## Ga$_{2}$InN$_{2}$Sb in Cm
r²SCAN results
conventional cell volume (Z = 2): 206.3 Å³

## HfTiS$_{4}$ in Imma
r²SCAN results
conventional cell volume: 512.5 Å³
number of formula units Z: 4

## TaB in Cmcm
r²SCAN results
conventional cell volume: 89.84 Å³
number of atoms in the cell: 8
volume per atom: 11.23 Å³

## Zr$_{3}$GeO$_{8}$ in P2/m
rigid-ion Morse (force field) results
conventional cell volume (Z = 1): 143.2 Å³

## ordered Hf$_{0.5}$Zr$_{0.5}$O$_{2}$ in P2$_{1}$
GGA-PBE results
conventional cell volume: 142.5 Å³
number of atoms in the cell: 12

## TlGaTe2 in I4/mcm
r2SCANh results
conventional cell volume (Z = 4): 507.2 Å³
volume per atom: 31.70 Å³

## Ba6Rh2As in C2/m
r2SCAN+rVV10 results
conventional cell volume: 666.5 Å³
number of atoms in the cell: 18

## InGa$_{5}$N$_{6}$ in Pm
PET-MAD-S 1.6 (machine-learned potential) results
conventional cell volume: 144.4 Å³
number of formula units Z: 1
volume per atom: 12.03 Å³

## CsCl-type LaAg in Pm-3m
BLYP results
conventional cell volume (Z = 1): 59.76 Å³
volume per atom: 29.88 Å³

## CrO2 in Pnma
r²SCAN results
conventional cell volume: 124.1 Å³
number of atoms in the cell: 12
volume per atom: 10.34 Å³

## K$_{3}$SrF$_{5}$ in P4/nmm
r²SCAN results
conventional cell volume (Z = 2): 315.5 Å³

## HfVSi$_{8}$C$_{10}$ in Cm
GGA-PBE results
conventional cell volume: 446.5 Å³
number of atoms in the cell: 40

## Nb$_{2}$MoO$_{6}$(SO$_{4}$)$_{2}$ in P$\bar{1}$
r2SCAN+rVV10 results
conventional cell volume (38 atoms): 494.0 Å³

## Cu3AgP4Se4 in Pm
r²SCAN results
conventional cell volume (Z = 1): 241.8 Å³

## Ti$_{3}$Ir$_{3}$GeSi$_{2}$ in P$\bar{6}$
PET-OMAD-S (machine-learned potential) results
conventional cell volume: 130.0 Å³
number of formula units Z: 1

## Cu2SnS3 in Immm
r²SCAN results
conventional cell volume: 202.6 Å³
number of atoms in the cell: 12

## ordered Ta$_{0.5}$Nb$_{0.5}$Zn in P4/mmm
PET-OMat-S (machine-learned potential) results
conventional cell volume (4 atoms): 64.70 Å³

## AuCl in I4$_{1}$/amd
GGA-PBEsol results
conventional cell volume: 393.6 Å³
number of formula units Z: 8

## SnSSe in P$\bar{3}$m1
PET-OMat-S+D3(BJ) (machine-learned potential) results
conventional cell volume (Z = 2): 144.5 Å³

## CaZn$_{7}$Sn$_{16}$O$_{40}$ in Fmm2
r2SCANh results
conventional cell volume: 3348 Å³
number of formula units Z: 4

## Ba$_{4}$Ru$_{2}$WO$_{12}$ in R3m
r²SCAN results
conventional cell volume (hexagonal axes, Z = 3): 788.3 Å³

## NaCuNb$_{2}$O$_{6}$ in R3
GGA-PBEsol results
conventional cell volume (hexagonal axes): 339.7 Å³
number of formula units Z: 3

## Cd$_{3}$MgO$_{4}$ in Pmmm
HSE results
conventional cell volume: 98.59 Å³
number of formula units Z: 1

## MoTi$_{3}$C$_{4}$ in I4/mmm
r²SCAN results
conventional cell volume: 161.7 Å³
number of atoms in the cell: 16

## FrCsAg2Te2 in P-3m1
GGA-PBEsol results
conventional cell volume (Z = 1): 219.6 Å³

## rock-salt ScBi in Fm-3m
r2SCAN+rVV10 results
conventional cell volume (Z = 4): 214.2 Å³
volume per atom: 26.77 Å³

## BiSb$_{3}$Te$_{3}$ in R$\bar{3}$m
r2SCAN+rVV10 results
conventional cell volume (hexagonal axes, Z = 6): 1383 Å³
volume per atom: 32.92 Å³

## CaRhCrO4 in P212121
PBE+U results
conventional cell volume (28 atoms): 370.7 Å³

## La2YGa3N6 in C2
PET-OMAD-S (machine-learned potential) results
conventional cell volume: 348.4 Å³
number of formula units Z: 2

## Cs$_{3}$NbO$_{4}$ in I$\bar{4}$3m
GGA-PBEsol results
conventional cell volume (16 atoms): 394.9 Å³

## Li$_{2}$SrSe$_{2}$ in P$\bar{3}$m1
r²SCAN results
conventional cell volume (Z = 1): 116.1 Å³
volume per atom: 23.22 Å³

## IrPO$_{4}$ in I4$_{1}$md
r²SCAN results
conventional cell volume: 227.0 Å³
number of atoms in the cell: 24
volume per atom: 9.457 Å³